First-principles data

- Ag-Bi compound Ag$_7$Bi$_3$ (space group C2/m): DFT-r2SCAN volume of the conventional unit cell (20 atoms) 426.3 Å³, volume per atom 21.31 Å³
- BST50 (space group I4mm): WC conventional cell volume 245.8 Å³, number of atoms in the cell 20, volume per atom 12.29 Å³
- LuScSi (space group I4/mmm): r²SCAN-L cell volume V 259.1 Å³, number of formula units Z 4
- silicon (space group C2/m): GFN1-xTB (tight binding) unit cell volume 365.7 Å³, number of atoms in the cell 16, volume per atom 22.85 Å³
- lanthanum silver nickel arsenide (La$_2$AgNi$_3$As$_4$) (space group P-4m2): MACE-MPA-0 (machine-learned potential) unit cell volume (10 atoms) 183.5 Å³
- BiGeNbSe$_6$ (space group C2/c): r²SCAN+rVV10 unit-cell volume (Z = 8) 1954 Å³
- K$_2$Li$_4$PSb (space group Pmm2): PBEsol+D3(BJ) unit cell volume 178.1 Å³, number of formula units Z 1, volume per atom 22.27 Å³
- potassium indium titanium chloride (K$_2$InTiCl$_6$) (space group P-1): r²SCAN+U+rVV10 cell volume V 284.6 Å³, number of atoms in the cell 10
- Cd-Lu-Ga compound Cd$_3$Lu$_4$Ga (space group P4/mmm): DFT-PBEsol unit cell volume (Z = 1) 181.7 Å³, volume per atom 22.71 Å³
- zirconium monotelluride (space group P4/nmm): optB88-vdW cell volume V 105.9 Å³, number of atoms in the cell 4
- ErAu (space group Pm-3m): PBE+D3 unit cell volume (Z = 1) 43.72 Å³
- Au-Pd-In compound AuPd$_3$In$_4$ (space group P3m1): DFT-PBEsol cell volume (Z = 1) 151.0 Å³, volume per atom 18.87 Å³